Tantalum on the lanthanum site (TaLa) in hexagonal La2O3 was studied in r2SCAN with HSE06 band edges (remark: further charges may be stable), where its E_ZPL (hole capture, initial charge +1) equals 4.23 eV, its reorganisation energy λ for hole capture by a centre of charge +1 equals 1.37 eV, its average vibrational quantum for hole capture by a center of charge +1 equals 52 meV, its classical barrier for nonradiative hole capture in charge state +1 equals 1.51 eV, its PL peak position for radiative hole capture by the +1 charge state equals 2.87 eV and its luminescence band width at room temperature for capture of a hole by the defect with charge +1 equals 0.72 eV.
Interstitial Os in LiMg4Os2H13 (P63/mmc) was studied in r2SCAN with HSE06 band edges (remark: further charges may be stable), where its 0–0 transition energy for electron capture starting from charge state +1 equals 2.35 eV, its reorganisation energy λ for electron capture by a centre of charge +1 equals 1.78 eV, its mean phonon energy ħω for electron capture at q = +1 equals 35 meV and its classical activation energy for non-radiative electron capture by a centre of charge +1 equals 0.05 eV.
Within r2SCAN with HSE06 band edges, a germanium self-interstitial (Ge_i) in Ge1 O4 Sr2 (#14) (remark: further charges may be stable) is found to have an E_ZPL (hole capture, initial charge +3) of 2.89 eV, a reorganisation energy λ for hole capture by a centre of charge +3 of 2.31 eV, an average vibrational quantum for hole capture by a center of charge +3 of 43 meV, a lower bound on the Huang–Rhys factor S for hole capture in charge state +3 of 53.3 and a classical barrier for nonradiative hole capture in charge state +3 of 0.04 eV.
Within r2SCAN with HSE06 band edges, fluorine on the oxygen site (F_O) in Al1 O4 V1 (#12) (lattice site 4i, frac. coords [0.14, 0, 0.01]) (remark: further charges may be stable) is found to have an E_ZPL (hole capture, initial charge 0) of 2.48 eV, a reorganisation energy λ for hole capture by a centre of charge 0 of 0.60 eV, an average vibrational quantum for hole capture by a center of charge 0 of 92 meV, a lower bound on the Huang–Rhys factor S for hole capture in charge state 0 of 6.6, a classical barrier for nonradiative hole capture in charge state 0 of 1.46 eV and a PL peak position for radiative hole capture by the 0 charge state of 1.87 eV.
Within r2SCAN with HSE06 band edges, a tantalum vacancy (VTa) in Ba3 Cd1 O9 Ta2 (#164) is found to have an E_ZPL (hole capture, initial charge -2) of 2.70 eV, a reorganisation energy λ for hole capture by a centre of charge -2 of 1.81 eV, an average vibrational quantum for hole capture by a center of charge -2 of 28 meV, a lower bound on the Huang–Rhys factor S for hole capture in charge state -2 of 65.0, a classical barrier for nonradiative hole capture in charge state -2 of 0.11 eV and a PL peak position for radiative hole capture by the -2 charge state of 0.89 eV.
Within r2SCAN with HSE06 band edges, an oxygen self-interstitial (O_i) in Ba1 Ga2 O8 Si2 (#15) is found to have an E_ZPL (hole capture, initial charge -1) of 3.00 eV and a classical barrier for nonradiative hole capture in charge state -1 of 0.04 eV.
A sulfur-on-germanium antisite defect (SGe) in K3Ge(OH)S3·H2O (#2) was studied in r2SCAN with HSE06 band edges (remark: further charges may be stable), where its 0–0 transition energy for electron capture starting from charge state +2 equals 2.47 eV, its reorganisation energy λ for electron capture by a centre of charge +2 equals 1.31 eV, its mean phonon energy ħω for electron capture at q = +2 equals 52 meV, its lower limit on the Huang–Rhys factor for electron capture by a center of charge +2 equals 25.2, its classical activation energy for non-radiative electron capture by a centre of charge +2 equals 0.26 eV and its PL peak position for radiative electron capture by the +2 charge state equals 1.16 eV.
The hydrogen interstitial (H_i) in Cd1 Se1 Te4 Zn4 (#44) was studied in r2SCAN+rVV10 with HSE06 band edges, where its 0–0 transition energy for electron capture starting from charge state 0 equals 1.47 eV, its reorganisation energy λ for electron capture by a centre of charge 0 equals 0.63 eV, its mean phonon energy ħω for electron capture at q = 0 equals 30 meV, its lower limit on the Huang–Rhys factor for electron capture by a center of charge 0 equals 21.1, its classical activation energy for non-radiative electron capture by a centre of charge 0 equals 0.28 eV and its PL peak position for radiative electron capture by the 0 charge state equals 0.84 eV.
Sb on Sn's site in 1T-SnSe2 (P-3m1) was studied in r2SCAN+rVV10 with HSE06 band edges, where its E_ZPL (hole capture, initial charge 0) equals 0.76 eV, its reorganisation energy λ for hole capture by a centre of charge 0 equals 0.21 eV, its average vibrational quantum for hole capture by a center of charge 0 equals 19 meV, its lower bound on the Huang–Rhys factor S for hole capture in charge state 0 equals 11.0, its classical barrier for nonradiative hole capture in charge state 0 equals 0.36 eV and its PL peak position for radiative hole capture by the 0 charge state equals 0.55 eV.
Within r2SCAN with HSE06 band edges, interstitial Sc in YSc3O6 (Ia-3) (remark: further charges may be stable) is found to have an E_ZPL (hole capture, initial charge +2) of 4.07 eV, a reorganisation energy λ for hole capture by a centre of charge +2 of 0.71 eV, an average vibrational quantum for hole capture by a center of charge +2 of 72 meV, a lower bound on the Huang–Rhys factor S for hole capture in charge state +2 of 9.8, a classical barrier for nonradiative hole capture in charge state +2 of 4.00 eV and a PL peak position for radiative hole capture by the +2 charge state of 3.37 eV.
Iodine on the selenium site (ISe) in Al2 Bi1 Se4 (#126) was studied in r2SCAN+rVV10 with HSE06 band edges, where its E_ZPL (hole capture, initial charge 0) equals 2.25 eV, its reorganisation energy λ for hole capture by a centre of charge 0 equals 0.71 eV, its average vibrational quantum for hole capture by a center of charge 0 equals 19 meV, its lower bound on the Huang–Rhys factor S for hole capture in charge state 0 equals 37.7, its classical barrier for nonradiative hole capture in charge state 0 equals 0.83 eV and its PL peak position for radiative hole capture by the 0 charge state equals 1.54 eV.
A lutetium self-interstitial (Lu_i) in Lu2 O5 Si1 (#14) was studied in r2SCAN with HSE06 band edges, where its E_ZPL (hole capture, initial charge +2) equals 4.07 eV, its reorganisation energy λ for hole capture by a centre of charge +2 equals 1.30 eV, its average vibrational quantum for hole capture by a center of charge +2 equals 51 meV, its classical barrier for nonradiative hole capture in charge state +2 equals 1.48 eV, its PL peak position for radiative hole capture by the +2 charge state equals 2.77 eV and its luminescence band width at room temperature for capture of a hole by the defect with charge +2 equals 0.70 eV.
Within r2SCAN with HSE06 band edges, a sulfur self-interstitial (S_i) in S4 Sc2 Sr1 (#62) (remark: further charges may be stable) is found to have an E_ZPL (hole capture, initial charge -2) of 1.84 eV, a reorganisation energy λ for hole capture by a centre of charge -2 of 0.89 eV, an average vibrational quantum for hole capture by a center of charge -2 of 28 meV, a lower bound on the Huang–Rhys factor S for hole capture in charge state -2 of 31.4, a classical barrier for nonradiative hole capture in charge state -2 of 0.25 eV and a PL peak position for radiative hole capture by the -2 charge state of 0.95 eV.
Within r2SCAN with HSE06 band edges, chlorine on the oxygen site (ClO) in C1 O5 Sr3 (#140) (16l site at (0.12, 0.62, 0.33)) is found to have an E_ZPL (hole capture, initial charge 0) of 4.42 eV, a reorganisation energy λ for hole capture by a centre of charge 0 of 2.08 eV, an average vibrational quantum for hole capture by a center of charge 0 of 94 meV, a lower bound on the Huang–Rhys factor S for hole capture in charge state 0 of 22.0, a classical barrier for nonradiative hole capture in charge state 0 of 0.66 eV and a PL peak position for radiative hole capture by the 0 charge state of 2.34 eV.
Within r2SCAN with HSE06 band edges, silicon on the phosphorus site (SiP) in Ge2 P2 Sr1 (#105) is found to have a 0–0 transition energy for electron capture starting from charge state 0 of 0.77 eV, a reorganisation energy λ for electron capture by a centre of charge 0 of 0.23 eV, a mean phonon energy ħω for electron capture at q = 0 of 21 meV, a lower limit on the Huang–Rhys factor for electron capture by a center of charge 0 of 11.1, a classical activation energy for non-radiative electron capture by a centre of charge 0 of 0.31 eV and a PL peak position for radiative electron capture by the 0 charge state of 0.54 eV.
Sb on Sn's site in Al4SnSe7 (Pc) was studied in r2SCAN+rVV10 with HSE06 band edges (remark: further charges may be stable), where its E_ZPL (hole capture, initial charge -1) equals 1.81 eV, its reorganisation energy λ for hole capture by a centre of charge -1 equals 0.81 eV, its average vibrational quantum for hole capture by a center of charge -1 equals 22 meV, its classical barrier for nonradiative hole capture in charge state -1 equals 0.31 eV, its PL peak position for radiative hole capture by the -1 charge state equals 1.00 eV and its luminescence band width at room temperature for capture of a hole by the defect with charge -1 equals 0.49 eV.
Interstitial O in Mg3Nb2O8 (Cmce) was studied in r2SCAN with HSE06 band edges, where its 0–0 transition energy for electron capture starting from charge state 0 equals 3.08 eV and its classical activation energy for non-radiative electron capture by a centre of charge 0 equals 0.00 eV.
Phosphorus on the silicon site (PSi) in Cu2 Mg1 S1 Se3 Si1 (#8) was studied in r2SCAN with HSE06 band edges, where its E_ZPL (hole capture, initial charge 0) equals 1.24 eV, its reorganisation energy λ for hole capture by a centre of charge 0 equals 0.28 eV, its average vibrational quantum for hole capture by a center of charge 0 equals 24 meV, its lower bound on the Huang–Rhys factor S for hole capture in charge state 0 equals 11.6, its classical barrier for nonradiative hole capture in charge state 0 equals 0.82 eV and its PL peak position for radiative hole capture by the 0 charge state equals 0.96 eV.
A bismuth vacancy (VBi) in Bi2 Mg2 Sr1 (#164) was studied in r2SCAN+rVV10 with HSE06 band edges, where its E_ZPL (hole capture, initial charge 0) equals 0.94 eV, its reorganisation energy λ for hole capture by a centre of charge 0 equals 0.23 eV, its average vibrational quantum for hole capture by a center of charge 0 equals 20 meV, its lower bound on the Huang–Rhys factor S for hole capture in charge state 0 equals 11.5, its classical barrier for nonradiative hole capture in charge state 0 equals 0.56 eV and its PL peak position for radiative hole capture by the 0 charge state equals 0.71 eV.
A sulfur vacancy (VS) in rock-salt BaS was studied in r2SCAN+rVV10 with HSE06 band edges (remark: further charges may be stable), where its E_ZPL (hole capture, initial charge +1) equals 1.73 eV and its average vibrational quantum for hole capture by a center of charge +1 equals 19 meV.
Within r2SCAN with HSE06 band edges, phosphorus on the silicon site (PSi) in Cd1 Cu2 S1 Se3 Si1 (#8) is found to have an E_ZPL (hole capture, initial charge 0) of 1.24 eV, a reorganisation energy λ for hole capture by a centre of charge 0 of 0.29 eV, an average vibrational quantum for hole capture by a center of charge 0 of 22 meV, a lower bound on the Huang–Rhys factor S for hole capture in charge state 0 of 13.5, a classical barrier for nonradiative hole capture in charge state 0 of 0.78 eV and a PL peak position for radiative hole capture by the 0 charge state of 0.95 eV.
Within r2SCAN with HSE06 band edges, La on In's site in orthorhombic LaInO3 (Pnma) is found to have a 0–0 transition energy for electron capture starting from charge state +1 of 3.81 eV, a reorganisation energy λ for electron capture by a centre of charge +1 of 1.09 eV, a mean phonon energy ħω for electron capture at q = +1 of 49 meV, a lower limit on the Huang–Rhys factor for electron capture by a center of charge +1 of 22.2, a classical activation energy for non-radiative electron capture by a centre of charge +1 of 1.70 eV and a PL peak position for radiative electron capture by the +1 charge state of 2.72 eV.
Within DD-RSH-CAM, hafnium on the yttrium site (HfY) in yttrium aluminum garnet (Y3Al5O12) (remark: further charges may be stable) is found to have an E_ZPL (hole capture, initial charge 0) of 6.68 eV, a reorganisation energy λ for hole capture by a centre of charge 0 of 1.09 eV, an average vibrational quantum for hole capture by a center of charge 0 of 75 meV, a classical barrier for nonradiative hole capture in charge state 0 of 7.18 eV and a PL peak position for radiative hole capture by the 0 charge state of 5.59 eV.
Within HSE06, N vacancy in Si(CN2)2 (Pn-3m) (remark: The perfect crystal gains by a distortion that a defect or a carrier set off in another calculation, so it is probably unstable at 0 K, and these numbers are for the undistorted form; From another starting structure this defect rearranged the whole cell, so a lower form exists, its energies are upper limits, and its levels may be wrong) is found to have an E_ZPL (hole capture, initial charge 0) of 3.01 eV, a reorganisation energy λ for hole capture by a centre of charge 0 of 1.63 eV, an average vibrational quantum for hole capture by a center of charge 0 of 133 meV, a lower bound on the Huang–Rhys factor S for hole capture in charge state 0 of 12.3, a classical barrier for nonradiative hole capture in charge state 0 of 0.29 eV and a PL peak position for radiative hole capture by the 0 charge state of 1.38 eV.
Tin on the gallium site (SnGa) in rhombohedral GaF3 was studied in r2SCAN with HSE06 band edges, where its E_ZPL (hole capture, initial charge 0) equals 6.45 eV, its reorganisation energy λ for hole capture by a centre of charge 0 equals 1.87 eV, its average vibrational quantum for hole capture by a center of charge 0 equals 64 meV, its lower bound on the Huang–Rhys factor S for hole capture in charge state 0 equals 29.1, its classical barrier for nonradiative hole capture in charge state 0 equals 2.81 eV and its PL peak position for radiative hole capture by the 0 charge state equals 4.58 eV.
A mercury-on-magnesium antisite defect (HgMg) in Hg1 Mg2 Se3 (#9) (crystallographic site 4a located at 0, 0.08, 0) was studied in r2SCAN+rVV10 with HSE06 band edges, where its 0–0 transition energy for electron capture starting from charge state +2 equals 1.80 eV.
Within r2SCAN with HSE06 band edges, nitrogen on the oxygen site (NO) in Ba1 O8 P2 Si1 (#12) (Wyckoff position 8j (0.02, 0.25, 0.33)) (remark: further charges may be stable) is found to have a 0–0 transition energy for electron capture starting from charge state 0 of 4.58 eV, a reorganisation energy λ for electron capture by a centre of charge 0 of 1.48 eV, a mean phonon energy ħω for electron capture at q = 0 of 94 meV, a lower limit on the Huang–Rhys factor for electron capture by a center of charge 0 of 15.7 and a PL peak position for radiative electron capture by the 0 charge state of 3.10 eV.
A bromine vacancy (VBr) in Br6 K2 Se1 (#128) (Wyck. 8h, x/a = 0.21, y/b = 0.3, z/c = 0) was studied in r2SCAN+rVV10 with HSE06 band edges, where its 0–0 transition energy for electron capture starting from charge state +1 equals 1.25 eV and its classical activation energy for non-radiative electron capture by a centre of charge +1 equals 0.00 eV.
Within r2SCAN with HSE06 band edges, beryllium on the boron site (BeB) in B2O3-II is found to have a 0–0 transition energy for electron capture starting from charge state 0 of 8.94 eV, a reorganisation energy λ for electron capture by a centre of charge 0 of 1.34 eV, a mean phonon energy ħω for electron capture at q = 0 of 120 meV, a lower limit on the Huang–Rhys factor for electron capture by a center of charge 0 of 11.2, a classical activation energy for non-radiative electron capture by a centre of charge 0 of 10.77 eV and a PL peak position for radiative electron capture by the 0 charge state of 7.60 eV.
Within r2SCAN with HSE06 band edges, a calcium vacancy (VCa) in Ca1 Mg1 O7 P2 (#2) is found to have a 0–0 transition energy for electron capture starting from charge state -1 of 4.83 eV, a reorganisation energy λ for electron capture by a centre of charge -1 of 1.58 eV, a mean phonon energy ħω for electron capture at q = -1 of 85 meV, a lower limit on the Huang–Rhys factor for electron capture by a center of charge -1 of 18.6, a classical activation energy for non-radiative electron capture by a centre of charge -1 of 1.67 eV and a PL peak position for radiative electron capture by the -1 charge state of 3.25 eV.
F on Se's site in MgCdTeSe (R3m) was studied in r2SCAN+rVV10 with HSE06 band edges, where its 0–0 transition energy for electron capture starting from charge state 0 equals 0.99 eV, its reorganisation energy λ for electron capture by a centre of charge 0 equals 0.86 eV, its mean phonon energy ħω for electron capture at q = 0 equals 17 meV, its lower limit on the Huang–Rhys factor for electron capture by a center of charge 0 equals 50.4 and its classical activation energy for non-radiative electron capture by a centre of charge 0 equals 0.01 eV.
Within r2SCAN+rVV10 with HSE06 band edges, a cadmium vacancy (VCd) in Cd1 P1 Sb1 Sn1 (#9) (remark: further charges may be stable) is found to have an E_ZPL (hole capture, initial charge -1) of 0.33 eV and a reorganisation energy λ for hole capture by a centre of charge -1 of 0.16 eV.